Simulation summary

| Crystal | Space group | Method | Result |
|---|---|---|---|
| Hf1 Si6 Ta2 | #21 | DFT (PBEsol) | conventional cell volume (Z = 2) 266.6 Å³ |
| CaZr2Ir2 | I4/mmm | rev-vdW-DF2 | unit cell volume 224.9 Å³; number of formula units Z 2 |
| Ge4SSeTe2 | Pm | DFT-LDA | cell volume V 189.8 Å³; number of atoms in the cell 8 |
| Cs3 Cu2 I5 | #62 | BEEF-vdW | unit-cell volume 1893 Å³; number of formula units Z 4 |
| tetragonal PbTiO3 | P4mm | DFT (PBEsol) | cell volume (Z = 1) 63.27 Å³ |
| lithium gallate | #122 | r2SCAN meta-GGA | unit cell volume 172.0 Å³; number of atoms in the cell 16 |
| Cs1 F6 Na1 Se1 | #149 | PET-MAD-S 1.6 (machine-learned potential) | cell volume V (Z = 1) 181.4 Å³; volume per atom 20.16 Å³ |
| Si4 V1 W1 | #12 | LAK | cell volume 157.3 Å³; number of atoms in the cell 12; volume per atom 13.11 Å³ |
| Li1 Te2 Y1 | #62 | r2SCAN meta-GGA | cell volume 464.5 Å³; number of atoms in the cell 16 |
| Fe1 Ni4 Ti5 | #123 | r2SCAN meta-GGA | cell volume V 133.6 Å³; number of formula units Z 1; volume per atom 13.36 Å³ |
| Ga1 La6 Mg5 | #65 | r2SCAN meta-GGA | unit cell volume 733.4 Å³; number of atoms in the cell 24 |
| LiNbO3-type zinc metagermanate | - | MACE-MPA-0+D3(BJ) (machine-learned potential) | cell volume V (hexagonal axes) 292.4 Å³; number of atoms in the cell 30; volume per atom 9.748 Å³ |